Calculated properties

ZrSiO4 (zirconium silicate) (#141), interstitial Ga (Ga_i) diffusion, zircon-type, singly positive
functional: HSE06
migration barrier along [0 0 1]: 0.11 eV